Computed values

RbTlAg₂Cl₆ (R3) by r2SCAN+rVV10 shifted to the HSE06 gap → refractive index at long wavelengths 1.98, electronic permittivity 3.91, refractive index at 589 nm 2.19, birefringence at long wavelengths 0.003, birefringence at 589 nm 0.005, onset of direct absorption at 1 per μm 2.04 eV
Zn(NH₃)CO₃ (Pna2₁) by r2SCAN+rVV10 shifted to the HSE06 gap → refractive index at long wavelengths 1.56, electronic permittivity 2.43, refractive index at 589 nm 1.57, birefringence at long wavelengths 0.089, birefringence at 589 nm 0.093, Abbe number 65
SrSnB₂S₆ (R3̄) by r2SCAN shifted to the HSE06 gap → refractive index at long wavelengths 2.41, electronic permittivity 5.82, refractive index at 589 nm 2.77, birefringence at long wavelengths 0.402, birefringence at 589 nm 0.722, onset of direct absorption at 1 per μm 2.18 eV
C₅H₅N₂NaO₄ (P1̄) by r2SCAN+rVV10 shifted to the HSE06 gap → refractive index at long wavelengths 1.91, electronic permittivity 3.66, refractive index at 589 nm 2.12, birefringence at long wavelengths 0.856, birefringence at 589 nm 1.262, onset of direct absorption at 1 per μm 3.09 eV
C₁₃H₁₄OS (P1̄) by r2SCAN+rVV10 shifted to the HSE06 gap → refractive index at long wavelengths 1.88, electronic permittivity 3.55, refractive index at 589 nm 2.00, birefringence at long wavelengths 0.494, birefringence at 589 nm 0.675, Abbe number 7.0
PbTe2 (Pnnm) by r2SCAN+rVV10 shifted to the HSE06 gap → refractive index at long wavelengths 3.78, electronic permittivity 14.3, refractive index at 589 nm 3.71, birefringence at long wavelengths 0.996, birefringence at 589 nm 1.024, onset of direct absorption at 1 per μm 0.92 eV
SrGeO3 (P-1) by r2SCAN shifted to the HSE06 gap → refractive index at long wavelengths 1.72, electronic permittivity 2.94, refractive index at 589 nm 1.74, birefringence at long wavelengths 0.014, birefringence at 589 nm 0.013, Abbe number 51
Pb₂Y₂O₇ (Fd3̄m) by r2SCAN shifted to the HSE06 gap → refractive index at long wavelengths 2.15, electronic permittivity 4.64, refractive index at 589 nm 2.25, onset of direct absorption at 1 per μm 3.10 eV, theoretical onset above band gap 0.78 eV, onset of direct absorption at 10 per μm 3.55 eV
NaLiUBr6 (P-31c) by r2SCAN+U shifted to the HSE06 gap → refractive index at long wavelengths 1.81, electronic permittivity 3.29, refractive index at 589 nm 1.86, birefringence at long wavelengths 0.019, birefringence at 589 nm 0.022, Abbe number 25
RbK2PdF5 (P4/mbm) by r2SCAN shifted to the HSE06 gap → refractive index at long wavelengths 1.52, electronic permittivity 2.30, refractive index at 589 nm 1.53, birefringence at long wavelengths 0.024, birefringence at 589 nm 0.026, Abbe number 60
NaPbCuO4 (Imma) by r2SCAN shifted to the HSE06 gap → refractive index at long wavelengths 2.26, electronic permittivity 5.09, refractive index at 589 nm 2.64, birefringence at long wavelengths 0.547, birefringence at 589 nm 0.578, onset of direct absorption at 1 per μm 2.07 eV
AlTaO₄ (P2₁/c) by r2SCAN shifted to the HSE06 gap → refractive index at long wavelengths 2.05, electronic permittivity 4.21, refractive index at 589 nm 2.10, birefringence at long wavelengths 0.154, birefringence at 589 nm 0.164, Abbe number 32
CaTi2O4 (Cmcm) by r2SCAN+U shifted to the HSE06 gap → refractive index at long wavelengths 2.15, electronic permittivity 4.63, refractive index at 589 nm 2.26, birefringence at long wavelengths 0.018, birefringence at 589 nm 0.048, onset of direct absorption at 1 per μm 2.26 eV
C14H12BClN2O2 (C2/m) by r2SCAN+rVV10 shifted to the HSE06 gap → refractive index at long wavelengths 1.81, electronic permittivity 3.27, refractive index at 589 nm 1.87, birefringence at long wavelengths 0.464, birefringence at 589 nm 0.532, Abbe number 19
Na₃PtF₇ (Cm) by r2SCAN shifted to the HSE06 gap → refractive index at long wavelengths 1.52, electronic permittivity 2.30, refractive index at 589 nm 1.53, birefringence at long wavelengths 0.065, birefringence at 589 nm 0.071, Abbe number 42
MgSO₄ (I4₁/amd) by r2SCAN shifted to the HSE06 gap → refractive index at long wavelengths 1.65, electronic permittivity 2.71, refractive index at 589 nm 1.66, birefringence at long wavelengths 0.052, birefringence at 589 nm 0.053, Abbe number 91 [observed: MgSO4 (rhombic): refractive index = 1.56 (at 589 nm)]
PbInBr3 (P21/m) by r2SCAN shifted to the HSE06 gap+SOC → refractive index at long wavelengths 2.34, electronic permittivity 5.46, refractive index at 589 nm 2.59, birefringence at long wavelengths 0.098, birefringence at 589 nm 0.137, onset of direct absorption at 1 per μm 2.41 eV
KTbGeS₄ (P2₁) by r2SCAN+rVV10 shifted to the HSE06 gap → refractive index at long wavelengths 2.21, electronic permittivity 4.88, refractive index at 589 nm 2.30, birefringence at long wavelengths 0.103, birefringence at 589 nm 0.125, Abbe number 18
InTiSnCl₆ (C2) by r2SCAN+U+rVV10 shifted to the HSE06 gap → refractive index at long wavelengths 2.05, electronic permittivity 4.21, refractive index at 589 nm 2.16, birefringence at long wavelengths 0.165, birefringence at 589 nm 0.214, onset of direct absorption at 1 per μm 2.62 eV
SrCa₂PbS₄ (Imma) by r2SCAN shifted to the HSE06 gap+SOC → refractive index at long wavelengths 2.42, electronic permittivity 5.87, refractive index at 589 nm 2.60, birefringence at long wavelengths 0.012, birefringence at 589 nm 0.021, Abbe number 9.9
Rb₂RhSe₂ (Immm) by r2SCAN+rVV10 shifted to the HSE06 gap → refractive index at long wavelengths 2.79, electronic permittivity 7.77, birefringence at long wavelengths 1.645, birefringence at 589 nm 2.343, onset of direct absorption at 1 per μm 1.47 eV, theoretical onset above band gap 0.11 eV
Fe₃Cm(BO₃)₄ (R32) by r2SCAN+U shifted to the HSE06 gap → refractive index at long wavelengths 1.96, electronic permittivity 3.82, refractive index at 589 nm 2.01, birefringence at long wavelengths 0.076, birefringence at 589 nm 0.083, Abbe number 22
Zn5Te4Se (P3m1) by r2SCAN shifted to the HSE06 gap+SOC → refractive index at long wavelengths 2.67, electronic permittivity 7.14, refractive index at 589 nm 2.90, birefringence at long wavelengths 0.041, birefringence at 589 nm 0.046, onset of direct absorption at 1 per μm 1.73 eV
Sr₂CaUS₆ (P2₁/c) by r2SCAN+rVV10 shifted to the HSE06 gap → refractive index at long wavelengths 2.39, electronic permittivity 5.70, refractive index at 589 nm 2.62, birefringence at long wavelengths 0.028, birefringence at 589 nm 0.040, onset of direct absorption at 1 per μm 2.68 eV